Computed values

Within derived from G0W0 from HSE06, BaTe4O9 (C2/c, #15) is found to have a one-shot GW bandgap correction ΔEg on top of HSE06 of 1.05 eV.